Computed values

Q: What does PET-MAD-S 1.6 (machine-learned potential) give for hafnium(IV) carbide (HfC) (space group P-6m2)?
A: The unit cell volume (Z = 1) is 26.07 Å³.

Q: What does PBEsol give for Si3C (space group Imm2)?
A: The unit cell volume is 235.0 Å³, the number of formula units Z is 4 and the volume per atom is 14.69 Å³.

Task: estimate the MACE-MPA-0+D3(BJ) (machine-learned potential) result for RbK4AuBi2 (space group R-3m).
Answer: unit cell volume (hexagonal axes) 899.7 Å³ and number of formula units Z 3

Task: estimate the r2SCAN+rVV10 result for CsBaVS4 (space group P21/m).
Answer: unit cell volume (14 atoms) 412.6 Å³

Q: What does HISS give for alpha-PbO2-type GeO2 (space group Pbcn)?
A: The unit cell volume (12 atoms) is 106.9 Å³.

Task: estimate the r2SCAN result for AlTiNbO6 (space group I4).
Answer: unit cell volume (72 atoms) 920.9 Å³

Task: estimate the BEEF-vdW result for Heusler Rh2CuSn.
Answer: unit cell volume 244.2 Å³ and number of atoms in the cell 16

Q: What does r2SCAN+rVV10 give for AgSbSe3 (space group Pnma)?
A: The unit cell volume is 540.6 Å³ and the number of atoms in the cell is 20.

Task: estimate the PBEsol result for brannerite-type zinc metavanadate.
Answer: unit cell volume (18 atoms) 195.4 Å³

Task: estimate the LAK result for xenotime yttrium(III) phosphate (space group I41/amd).
Answer: unit cell volume (24 atoms) 291.1 Å³

Q: What does N12 give for HfZr4C4N (space group I4/mmm)?
A: The unit cell volume is 244.9 Å³ and the number of formula units Z is 2.

Task: estimate the r2SCAN result for Mo6Co7 (space group R-3m).
Answer: unit cell volume (hexagonal axes) 500.6 Å³ and number of atoms in the cell 39

Q: What does PW91 give for RbLuSe2 (space group R-3m)?
A: The unit cell volume (hexagonal axes, Z = 3) is 359.0 Å³ and the volume per atom is 29.92 Å³.

Task: estimate the r2SCAN+D4 result for GeSeS (space group P21/c).
Answer: unit cell volume 313.6 Å³ and number of atoms in the cell 12

Task: estimate the MACE-MPA-0+D3(BJ) (machine-learned potential) result for calcium titanium trioxide (CaTiO3) (space group R-3).
Answer: unit cell volume (hexagonal axes) 364.0 Å³ and number of formula units Z 6

Task: estimate the HSE06 result for YZrIr2Al (space group I-4m2).
Answer: unit cell volume (Z = 2) 197.6 Å³

Q: What does r2SCAN give for La2CTe (space group R-3m)?
A: The unit cell volume (hexagonal axes, 12 atoms) is 326.9 Å³.

Task: estimate the r2SCAN result for Ag2Zn3Al (space group C2/c).
Answer: unit cell volume (24 atoms) 370.1 Å³ and volume per atom 15.42 Å³

Task: estimate the PBEsol result for Zr3CP (space group Cmcm).
Answer: unit cell volume (20 atoms) 323.6 Å³

Task: estimate the r2SCAN+rVV10 result for FrCsPdBr4 (space group Aea2).
Answer: unit cell volume (28 atoms) 1020 Å³

Task: estimate the OFR2 result for BaNbP2 (space group R-3m).
Answer: unit cell volume (hexagonal axes) 264.1 Å³ and number of formula units Z 3

Task: estimate the PBE result for Nb2W3Si3 (space group I4/m).
Answer: unit cell volume (Z = 4) 484.2 Å³ and volume per atom 15.13 Å³

Q: What does r2SCAN give for Ni4TlPb4Bi8 (space group P21)?
A: The unit cell volume is 985.0 Å³ and the number of atoms in the cell is 34.

Task: estimate the optPBE-vdW result for TaGa (space group P21/m).
Answer: unit cell volume 66.56 Å³, number of atoms in the cell 4 and volume per atom 16.64 Å³